Within r2SCAN+rVV10, CdI2-type magnesium chloride (at 300 K) is found to have a κph ∥ a of 11 W/(m K), a κL along b of 11 W/(m K) and a κL,c of 1.4 W/(m K).

MnCo (Imma) was studied in r2SCAN, where its reflectivity for light of wavelength 450 nm equals 50 %, its reflectivity for light of wavelength 550 nm equals 47 %, its reflectivity for light of wavelength 633 nm equals 47 % and its reflectivity for light of wavelength 650 nm equals 47 %.